Ni2MnSi (space group P4/mmm) was studied in r2SCAN, where its cell volume V equals 45.60 Å³, its number of formula units Z equals 1 and its volume per atom equals 11.40 Å³.
Within SevenNet-0 (machine-learned potential), Ir1 Ni1 Sr1 (space group Imma) is found to have a cell volume V of 219.7 Å³, a number of atoms in the cell of 12 and a volume per atom of 18.31 Å³.
Within r2SCAN+rVV10, C₁₄H₁₇N₃O₄S (space group P-1) is found to have a cell volume V of 713.7 Å³ and a number of formula units Z of 2.
Within PBEsol, chalcopyrite copper gallium selenide is found to have a cell volume V of 344.4 Å³, a number of atoms in the cell of 16 and a volume per atom of 21.53 Å³.
C1 Sb1 Sc3 (space group Pm-3m) was studied in r2SCAN, where its cell volume V (Z = 1) equals 91.95 Å³.
Hf1 Pt1 Se8 Sn2 (space group C2/m) was studied in r2SCAN, where its cell volume V equals 625.1 Å³, its number of formula units Z equals 2 and its volume per atom equals 26.05 Å³.
Within PET-OMat-S (machine-learned potential), Cd3ZnSSe3 (space group Cm) is found to have a cell volume V of 436.9 Å³ and a number of formula units Z of 2.
As2 Ta1 Y2 Zr1 (space group Immm) was studied in HSE06, where its cell volume V equals 254.1 Å³ and its number of atoms in the cell equals 12.
Within r2SCAN, Ge1 Hf1 O3 (space group R3m) is found to have a cell volume V (hexagonal axes) of 211.0 Å³ and a number of formula units Z of 3.
Within r2SCAN, Ca1 Li2 N1 (space group P3m1) is found to have a cell volume V of 71.68 Å³ and a number of atoms in the cell of 4.
Within r2SCAN, ZnV₂O₆ (zinc metavanadate) (space group P-1) is found to have a cell volume V (Z = 2) of 437.8 Å³.
SiI₂ (silicon diiodide) (space group P-1) was studied in r2SCAN+rVV10, where its cell volume V equals 229.6 Å³, its number of formula units Z equals 2 and its volume per atom equals 38.26 Å³.
Nb1 O7 Sc2 V1 (space group Cm) was studied in HISS, where its cell volume V (Z = 2) equals 295.5 Å³ and its volume per atom equals 13.43 Å³.
Within MACE-MPA-0 (machine-learned potential), LiBSe2 (space group P3m1) is found to have a cell volume V of 75.04 Å³, a number of atoms in the cell of 4 and a volume per atom of 18.76 Å³.
CrW3C2N2 (space group P3m1) was studied in PET-OMat-S (machine-learned potential), where its cell volume V (Z = 1) equals 79.35 Å³ and its volume per atom equals 9.918 Å³.
Co1 Ge2 Ti1 (space group Pbam) was studied in r2SCAN, where its cell volume V equals 665.3 Å³ and its number of formula units Z equals 12.